Computed values

1. Sr2Ir4AlGe3 (P-4m2): r2SCAN plasma energy ħω_p 3.90 eV, √⟨v_F²⟩ 5.30 ×10⁵ m/s, bulk resistivity × electron mean free path 17.6 ×10⁻¹⁶ Ω m², minimum plasma energy ħω_p 2.88 eV, maximum plasma energy ħω_p 4.32 eV, ρλ along the most favorable axis 14.4 ×10⁻¹⁶ Ω m²
2. tetragonal SnGa2MgN4 (I-42m), at 300 K: r2SCAN lattice heat conductivity 68 W/m·K, lattice thermal conductivity without isotope scattering 76 W/m·K, lattice thermal conductivity at a grain size of 100 nm 20 W/m·K, lattice thermal diffusivity 29 mm²/s, CV/V 2.37 MJ/(m³ K), heat-capacity-weighted anharmonic linewidth (% of frequency) 0.41
3. tetragonal ZnCuYLa (P4mm): r2SCAN magnetization M 0.04 Bohr magnetons per atom
4. orthorhombic Al2La3Si3 (Cmcm): r2SCAN magnetisation μ0M 0.031 T, spin polarisation at the Fermi level -26 %
5. TiVIn2 (P4/mmm): r2SCAN occupation n_3d per Ti atom 3.0, occupied Ti 3d band center relative to the Fermi level -1.21 eV, occupation n_3d per V atom 3.9, occupied V 3d band center relative to the Fermi level -1.58 eV, occupation n_5s per In atom 1.1, occupied In 5s band center relative to the Fermi level -6.39 eV
6. wurtzite GaN, migration of the K interstitial, +1 charge state: r2SCAN ΔEm for migration in the (0 0 1) plane 0.48 eV, Em (3D, upper bound) 1.64 eV
7. monoclinic Al9Fe3Sc2 (C2/c): r2SCAN magnetization M 0.00 Bohr magnetons per atom
8. orthorhombic UI2Cl (Cmcm): HSE06 calculated energy band gap 1.73 eV
9. tetragonal Zn4AgPt3Ca2 (P-4m2): r2SCAN incompressibility 97 GPa
10. trigonal Zn3Se2S (P3m1), Li-on-Zn substitution: the study of a defect (r2SCAN+rVV10, against HSE06's band edges) defect formation energy for a midgap Fermi level, minimized over the allowed atomic chemical potentials -0.30 eV
11. triclinic MoNb6Ta2 (P-1): r2SCAN Fermi-level density of states 1.20 per eV per atom
12. monoclinic KCrUO9N (P2_1/c): r2SCAN energy spacing of the two uppermost valence bands 0.00 eV
13. Pd2Zn (Pnma): r2SCAN average phonon frequency of the Pd atoms 136 cm^-1, average phonon frequency of the Zn atoms 161 cm^-1
14. tetragonal TlLi2I2Br (P-4m2): HSE06 calculated energy band gap 3.67 eV
15. GeF2(101)/hexagonal BN(0001): r2SCAN+rVV10 work of separation W_sep 0.225 J/m^2, minimum distance across the interface d_min 3.14 angstrom, potential step due to the interface dipole 0.283 eV
16. monoclinic Cs6Br2Cl3F (C2/m): r2SCAN + SOC valence-band spin splitting 0.00 meV, k-linear spin-splitting coefficient of the valence band 0.00 eV Å, spin-splitting energy ΔE (CB) 0.00 meV, CB spin-splitting coefficient α 0.00 eV Å